At the r²SCAN+rVV10 level, amorphous Ge26Te36Se38 (at.%) (remark: a learned potential made the glass) shows an electronic dielectric constant of 9.66 and a static dielectric constant of 17.1. According to r²SCAN+rVV10, amorphous Si84Mg16 oxynitride with 49% N (remark: a learned potential made the glass) has an electronic dielectric constant of 3.17 and a static dielectric constant of 7.46. According to r²SCAN+rVV10, amorphous Al2O3–MgO–ZrO2 (42.9 mol% Al2O3, 48.6 mol% MgO, 8.6 mol% ZrO2) (remark: a learned potential made the glass) has an electronic dielectric constant of 2.91 and a static dielectric constant of 10.2. According to r²SCAN+rVV10, amorphous Ta2O5–TiO2 (33.3 mol% Ta2O5, 66.7 mol% TiO2) (remark: a learned potential made the glass) has an electronic dielectric constant of 4.94 and a static dielectric constant of 25.0. At the r²SCAN+rVV10 level, amorphous Ge18Se82 (at.%) (remark: a learned potential made the glass) shows an electronic dielectric constant of 6.72 and a static dielectric constant of 8.47. At the r²SCAN+rVV10 level, amorphous Si70Ba20La10 oxynitride with 16% N (remark: a learned potential made the glass) shows an electronic dielectric constant of 2.95 and a static dielectric constant of 9.88. According to r²SCAN+rVV10, amorphous Ge25As24Te51 (remark: a learned potential made the glass) has an electronic dielectric constant of 16.9 and a static dielectric constant of 28.7. At the r²SCAN+rVV10 level, amorphous Ge12Sb22Se13S53 (at.%) (remark: a learned potential made the glass) shows an electronic dielectric constant of 6.67 and a static dielectric constant of 15.7. According to r²SCAN+rVV10, amorphous SiO2–Al2O3–P2O5 (65.8 mol% SiO2, 21.5 mol% Al2O3, 12.8 mol% P2O5) (remark: a learned potential made the glass) has an electronic dielectric constant of 2.23 and a static dielectric constant of 4.47. At the r²SCAN+rVV10 level, amorphous HfO2-TiO2 (molar ratio 93:7) (remark: a learned potential made the glass) shows an electronic dielectric constant of 4.43 and a static dielectric constant of 19.9. According to r²SCAN+rVV10, amorphous Hf46Si36Zr18 oxide (remark: a learned potential made the glass) has an electronic dielectric constant of 3.57 and a static dielectric constant of 12.8.